Computed values

Formula & Symmetry & Case & Functional & Remark & Result \\
\hline
K4Er3InO8 & R-3m & - & r²SCAN & - & formation energy from the elements -2.75 eV/atom \\
rhombohedral Ce2(C3H2O6)3·6H2O & R32, no. 155 & - & HSE06 & - & theoretical energy gap 4.00 eV \\
C12H22Br2MgN10O6 & P-1 & - & r²SCAN+rVV10 & - & energy above hull (E_hull) 198 meV atom⁻¹; cohesive energy per atom 4.47 eV/atom; ρ 1.81 g/cm³ \\
monoclinic SiAs & - & - & r²SCAN+rVV10 & - & 3p orbital population per Si atom (occupied states) 2.6; 4s orbital population per As atom (occupied states) 1.7; occupied As 4s band center relative to the valence band maximum -10.61 eV; 4p orbital population per As atom (occupied states) 3.5; occupied As 4p band center relative to the valence band maximum -3.28 eV \\
tetragonal AuIn3As2Te2 & P-4m2, no. 115 & sheared by +6.75% between the [110] and [001] axes & PET-OMat-S (machine-learned potential) & - & wavenumber of the lowest-lying optical phonon at the Brillouin zone centre (negative if imaginary) 19.02 cm^-1 \\
Y2FeAgC & P4/mmm & - & r²SCAN & - & Y 4d partial density of states at the Fermi level per eV per Y atom 0.49; Fe 3d partial density of states at the Fermi level per eV per Fe atom 0.36; Ag 4d partial density of states at the Fermi level per eV per Ag atom 0.040; C 2p partial density of states at the Fermi level per eV per C atom 0.060 \\
monoclinic NiTa2S6 & C2/m, no. 12 & sheet, 2L & rVV10 & - & cleaving energy 0.45 J m⁻² \\
monoclinic Zn2Sn2Sb3As & C2, no. 5 & - & r²SCAN+rVV10 & may be too low, without LO-TO splitting & phonon cutoff frequency 230 cm^-1 \\
orthorhombic V6Mn5Ge & Immm, no. 71 & - & r²SCAN & - & V 3d partial density of states at the Fermi level per eV per V atom 0.93; Mn 3d partial density of states at the Fermi level per eV per Mn atom 0.31; Ge 4s partial density of states at the Fermi level per eV per Ge atom 0.016; Ge 4p partial density of states at the Fermi level per eV per Ge atom 0.19 \\
Tl2CdTiO4 & Pmn21 & - & r²SCAN+rVV10 & - & 6s orbital population per Tl atom (occupied states) 1.7; occupied Tl 6s band center relative to the valence band maximum -3.62 eV; 6p orbital population per Tl atom (occupied states) 0.8; occupied Tl 6p band center relative to the valence band maximum -3.05 eV; 4d orbital population per Cd atom (occupied states) 9.9; occupied Cd 4d band center relative to the valence band maximum -7.39 eV \\
Pd2SbTe2 & P63/mmc & - & r²SCAN+rVV10 & - & monolayer strain on release from the crystal -1.1 %; interlayer spacing in the crystal 7.87 Å; shortest distance between atoms in adjacent layers 3.41 Å \\
orthorhombic ZnP3 & Pmmn, no. 59 & for T = 600 K & r²SCAN & metallic, and in good metals electrons carry most of the heat; the lattice part leaves out scattering by electrons, so may be too high & lattice thermal conductivity κL in the a direction 6.3 W/mK; lattice thermal conductivity along [010] 7.0 W/mK; κph ∥ c 5.0 W/mK \\
orthorhombic Ti & Ibam, no. 72 & - & r²SCAN & - & elastic constant C44 51.7 GPa; elastic constant C55 62.4 GPa; elastic constant C66 42.8 GPa \\
cubic Sr3PbTe4 & Pm-3m, no. 221 & - & r²SCAN+rVV10 & - & formation energy from the elements -1.65 eV/atom \\
cubic Ra2CaSeO6 & Fm-3m, no. 225 & - & r²SCAN & - & average Bader volume per Ra atom 24.6 Å³; average Bader volume per Ca atom 11.3 Å³; average Bader volume per Se atom 6.5 Å³; average Bader volume per O atom 12.9 Å³ \\
pseudowollastonite-type BaGeO3 & - & V_O, Wyck. 8f, x/a = 0.22, y/b = 0.41, z/c = 0.39 & DD-RSH-CAM & further charges may be stable & transition level ε(2+/1+) measured from the VBM 2.83 eV; transition level ε(2+/1+) measured down from the CBM 4.92 eV; transition level ε(1+/0) measured from the VBM 3.86 eV; donor ionization energy (1+/0) 3.88 eV \\
orthorhombic CsAsSe2 & Pbca, no. 61 & V_Se, Wyckoff position 8c at (0.14, 0.03, 0.42) & r²SCAN+rVV10 with HSE06 band edges & further charges may be stable & zero-phonon line for electron capture in charge state +1 1.48 eV; relaxation energy E_rel (electron capture, initial charge +1) 0.27 eV; average phonon energy for electron capture in charge state +1 19 meV; lower bound on the Huang–Rhys factor S for electron capture in charge state +1 14.0; classical electron capture barrier ΔEb (initial charge +1) 1.37 eV; vertical emission energy for radiative electron capture by the +1 state 1.21 eV \\
tetragonal MnNi3Al4 & P4/mmm, no. 123 & - & r²SCAN & - & average Mn Bader charge -0.55 e; average Ni Bader charge -1.92 e; average Al Bader charge 1.58 e \\
monoclinic Ag2HgSnTe2S2 & C2, no. 5 & electrons & HSE06 + spin-orbit coupling & - & maximum PF/τ at 300 K with a Seebeck coefficient of at least 100 μV/K in magnitude 1.2 ×10¹⁰ W/(m K² s); maximum PF/τ at 600 K with a Seebeck coefficient of at least 100 μV/K in magnitude 3.3 ×10¹⁰ W/(m K² s); maximum PF/τ at 900 K with a Seebeck coefficient of at least 100 μV/K in magnitude 15 ×10¹⁰ W/(m K² s) \\
low clinoenstatite MgSiO3 & - & Ni_Mg, Wyck. 4e, frac. coords [0.25, 0.65, 0.47] & HSE06 & - & zero-phonon line for electron capture in charge state +1 6.09 eV; relaxation energy E_rel (electron capture, initial charge +1) 1.31 eV; average phonon energy for electron capture in charge state +1 91 meV; lower bound on the Huang–Rhys factor S for electron capture in charge state +1 14.5; classical electron capture barrier ΔEb (initial charge +1) 4.37 eV; vertical emission energy for radiative electron capture by the +1 state 4.78 eV \\
Ga5Al3P2As6 & Pm & neutral Ga vacancy (site 2 of 5), 32-atom cell & TASK & - & theoretical widest gap in the density of states around EF 1.570 eV; theoretical occupied-unoccupied gap 0.000 eV \\
triclinic Cs6Na3Ir3O2Cl16 & P-1, no. 2 & dopants far apart & LDA & - & theoretical occupied-unoccupied gap 0.026 eV \\
beta-AgVO3 & Cm & Mo on V's site, site 2a at 0.42 0 0.64 & r²SCAN with HSE06 band edges & - & number of unpaired electrons in the +1 charge state 0.00; number of unpaired electrons in the 0 charge state 1 \\
monoclinic CuMo2SbO8 & C2/c, no. 15 & electrons & HSE06 + spin-orbit coupling & - & Seebeck coefficient at 300 K and a carrier concentration of 1e+18 cm⁻³ -654 uV/K; Seebeck coefficient at 300 K and a carrier concentration of 1e+19 cm⁻³ -456 uV/K; Seebeck coefficient at 300 K and a carrier concentration of 1e+20 cm⁻³ -261 uV/K; Seebeck coefficient at 300 K and a carrier concentration of 1e+21 cm⁻³ -98 uV/K \\